Computed values

compound	space group	functional	result
tetragonal PSnSr	P4/nmm	r2SCAN+rVV10	unit-cell volume (Z = 2) 169.6 Å³
Nb3Ge	Cmcm	PET-MAD-S 1.6 (machine-learned potential)	volume of the unit cell (Z = 4) 274.2 Å³